1. MgTiWP₃O₁₂ (Cc, monoclinic): r2SCAN+U energy above hull 35 meV/atom, density 3.98 g/cm³
2. GaK₂F₅ (C2/m, monoclinic): r²SCAN energy above hull 0.0 meV/atom, cohesive energy 4.18 eV/atom, density 3.47 g/cm³
3. Pb₇Se₃Te₄ (Cm, monoclinic), neutral selenium vacancy (site 2 of 3), supercell size: 42 atoms: r²SCAN mean outward shift of the defect site's first shell of neighbours -0.109 Å, largest shift of a host atom 0.342 Å
4. Fe₃O₁₀P₂ (P2₁/c, monoclinic): r2SCAN+U field gradient Vzz (P) 1.90 ×10²¹ V/m², field gradient's asymmetry (P) 0.91
5. CeBr₂Cl₆ (C2/c, monoclinic): HSE calculated least direct gap 1.73 eV, calculated band gap with spin-orbit coupling 1.56 eV, calculated least direct gap with spin-orbit coupling 1.56 eV
6. Cu2CdGeTeS3 (Cm), Cd vacancy: HSE transition level above valence band (0/-2) 0.32 eV, transition level below conduction band (0/-2) 0.88 eV
7. FrLiTe (P4/nmm): r2SCAN shifted to the HSE06 gap + spin-orbit coupling refractive index at 589 nm (across c) 2.40, refractive index at 589 nm (along c) 2.36
8. TiCu₂Te₃ (C2/m, monoclinic), neutral copper vacancy, Wyckoff 4i, x = 0.29, y = 0, z = 0.57, copper-rich growth: r²SCAN unrelaxed formation energy 0.32 eV, change of net moment 0.0 μB
9. WHfC₂ (P6₃/mmc, hexagonal), (10-14) surface: r²SCAN surface energy 3.10 J/m2
10. Zn₆Rh₂Mn (C2/m, monoclinic): r²SCAN largest spin moment within a sphere 3.88 μB
11. Ni₃IrCo₅ (P31m, trigonal): GGA-PBEsol lowest optical phonon at the zone centre (negative if imaginary) 112.8 cm⁻¹
12. YScGe2O7 (C2): r²SCAN (remark: signs depend on the cell's orientation) Pockels coefficient (r43) -1.49 pm/V, Pockels coefficient (r32) -1.34 pm/V, Pockels coefficient (r61) 1.25 pm/V, Pockels coefficient (r52) 0.71 pm/V, Pockels coefficient (r22) -0.66 pm/V, Pockels coefficient (r63) 0.65 pm/V
13. AlB2-type chromium diboride: r²SCAN strongest Raman line 916 cm-1
14. C₆H₁₂Li₂O₁₂S₂ (P-1, triclinic): HSE electronic permittivity 2.61, refractive index 1.62, birefringence 0.230, reflectance below the gap 0.055, electronic polarisability 25.0 Å³ per formula unit
15. YRb₃F₆ (I4/mmm, tetragonal): HSE calculated least direct gap 7.00 eV, calculated band gap with spin-orbit coupling 6.97 eV
16. BeCdSe₂ (I-42d, tetragonal): r2SCAN+rVV10 density 5.30 g/cm³, energy above competing phases 23 meV/atom, cohesive energy 3.47 eV/atom
17. Pd₂CuS₄ (Fd-3m, cubic): r²SCAN formation energy -0.32 eV/atom
18. W₂BaTeO₉ (P2₁, monoclinic), substitutional fluorine on the oxygen site, Wyckoff 2a (0.01, 0.14, 0.7), at the chemical potential limit that most favors the defect: r2SCAN with HSE06 band edges formation energy with Fermi level at valence band top (charge +1) -2.06 eV, formation energy with Fermi level at valence band top (charge 0) 1.50 eV, formation energy with Fermi level at valence band top (charge -1) 5.56 eV
19. N₂H₈MoCl₆ (C2/m, monoclinic): r2SCAN+U+rVV10 shifted to the HSE06 gap refractive index at long wavelengths 1.95, electronic permittivity 3.82, refractive index at 589 nm 2.15, birefringence at long wavelengths 0.143, birefringence at 589 nm 0.349, onset of direct absorption at 1 per μm 2.21 eV
20. ordered Sr₀.₅Ca₀.₅P (P-62m, hexagonal): HSE06 + spin-orbit coupling undoped conductivity over relaxation time (600 K) 0.00012 ×10¹⁸ per Ω m s, undoped conductivity over relaxation time (900 K) 0.0096 ×10¹⁸ per Ω m s
21. Mo₂ScTlO₈ (P-3m1, trigonal): r²SCAN electrons per atom (filled shells, Tl 6s) 1.9, band centre from the valence band top (filled shells, Tl 6s) -1.78 eV, electrons per atom (filled shells, Tl 6p) 0.4, band centre from the valence band top (filled shells, Tl 6p) -2.48 eV, electrons per atom (filled shells, Sc 3d) 1.1, band centre from the valence band top (filled shells, Sc 3d) -2.81 eV
22. Zn₄SeS₃F₄ (P1, triclinic): GGA-PBEsol static dielectric constant 5.8
23. silicon ditelluride (Ibam, orthorhombic): r2SCAN+D4 volume 35.2 Å³/atom
24. BeSi2C2 (R3m): r²SCAN magnetic moment 0.00 μB/atom
25. clinoenstatite (MgSiO3) (P21/c), at 300 K: r²SCAN cubic forces at classical thermal displacements percent of harmonic 13, four phonon percent of heat carrying phonons scattering 7, tunnelling percent of conductivity 8
26. PbCu₂(AsO₄)(OH)₃·2H₂O (P2₁/c, monoclinic): HSE calculated band gap 4.06 eV
27. InSc₄S₂ (Cmcm, orthorhombic): r²SCAN colour CIELAB (L*) 75, colour CIELAB (a*) 0.00, colour CIELAB (b*) 9, colour CIELAB (C*) 9
28. CsZr₂As₃O₁₂ (R-3c, rhombohedral): r²SCAN electronic permittivity 3.12, ionic permittivity 7.31, refractive index 1.77, birefringence 0.049, reflectance below the gap 0.077, electronic polarisability 29.4 Å³ per formula unit
29. ScCu4Si2 (P42/mnm): r²SCAN resistivity at 300 K (a) 35 μΩ cm, resistivity at 300 K (c) 16 μΩ cm
30. Nb₂SrPb₃O₉ (P-3m1, trigonal): HSE volume 15.8 Å³/atom
31. InZnF₄ (P1, triclinic): r²SCAN mean Bader basin volume (Zn) 9.0 Å³, mean Bader basin volume (In) 15.6 Å³, mean Bader basin volume (F) 12.5 Å³
32. Al2Ga2P2AsSb (Pmm2): GGA-PBEsol (remark: without LO-TO splitting) highest zone-center phonon 411 cm-1